## BiCd15Se16 (Im-3m)
B3LYP results
magnetic moment per formula unit: 0.00 μB

## Hf15SiO32 (Im-3m)
r²SCAN results
magnetic moment per formula unit: 0.00 μB

## Ba3SrTa2O9 (P63/mmc)
HSE results
magnetic moment per formula unit: 0.00 μB

## MnTiBr5 (P2/c)
r2SCAN+U+rVV10 results
remark: the magnetic order is undecided
magnetic moment per formula unit: 0.00 μB

## Ba2BiCoO6 (I4/mmm)
r²SCAN results
remark: the magnetic order is undecided
magnetic moment per formula unit: 0.00 μB

## Pd5B (P21/c)
r²SCAN results
magnetic moment per formula unit: 0.00 μB

## Hf6TcH (I-4m2)
r²SCAN results
magnetic moment per formula unit: 0.00 μB

## defect chalcopyrite HgGa2S4 (I-4)
r2SCANh results
magnetic moment per formula unit: 0.00 μB

## Sr3MnN3 (Cmcm)
r²SCAN results
magnetic moment per formula unit: 0.00 μB

## LiCuIn2Se4 (I-4)
r²SCAN results
magnetic moment per formula unit: 0.00 μB

## Cs2I4O11 (P1)
HSE results
magnetic moment per formula unit: 0.00 μB

## Cu3Rh2Ir6PS16 (I-42m)
HSE results
magnetic moment per formula unit: 0.00 μB

## Tl2ZrTeO6 (Fm-3m)
r²SCAN results
magnetic moment per formula unit: 0.00 μB

## PdAuAl (P4/mmm)
r²SCAN results
magnetic moment per formula unit: 0.00 μB

## Na2NiSnF8 (Cmmm)
r2SCAN+U results
magnetic moment per formula unit: 0.00 μB

## CrRuTe3 (Imm2)
r2SCAN+rVV10 results
remark: the magnetic order is undecided
magnetic moment per formula unit: 3.5 μB

## Sc3MgIn (Cmcm)
r²SCAN results
remark: the magnetic order is undecided
magnetic moment per formula unit: 0.79 μB

## WCrN2 (P3m1)
HSEsol results
remark: another spin order may be lower
magnetic moment per formula unit: 2.12 μB

## Mn2CuH4 (Fd-3m)
r²SCAN results
magnetic moment per formula unit: 5.5 μB

## Pd12ZnSb3 (P4/mmm)
r²SCAN results
magnetic moment per formula unit: 0.00 μB

## LaPaS4 (R-3m)
r2SCANh results
magnetic moment per formula unit: 0.00 μB

## LaSc3O6 (P63/m)
r²SCAN results
magnetic moment per formula unit: 0.00 μB

## Cs3ScBr6 (C2/c)
r2SCAN+rVV10 results
magnetic moment per formula unit: 0.00 μB

## Mn3S14 (P-1)
GGA-PBE results
magnetic moment per formula unit: 0.00 μB

## Fe3Ni3Ge2 (R3m)
r²SCAN results
remark: the magnetic order is undecided
magnetic moment per formula unit: 0.00 μB

## Ca3MgSnTe5 (R-3m)
r2SCAN+rVV10 results
magnetic moment per formula unit: 0.00 μB

## CoV (Pm-3m)
optB88-vdW results
magnetic moment per formula unit: 1.85 μB

## UCoGa (P-62m)
DFT-LDA results
magnetic moment per formula unit: 0.76 μB

## Ga4As3P (P-43m)
r²SCAN results
magnetic moment per formula unit: 0.00 μB

## Na3MgBiSe (Cc)
r2SCAN+rVV10 results
magnetic moment per formula unit: 0.00 μB

## CdZn4O5 (Pmn21)
r²SCAN results
magnetic moment per formula unit: 0.00 μB

## Lu2CrTh3O12 (Cmmm)
r²SCAN results
magnetic moment per formula unit: 0.00 μB